DFT results

tetragonal Y$_{3}$Rh$_{2}$Ag (space group P4/mmm) by WC -> volume per atom 20.6 A^3/atom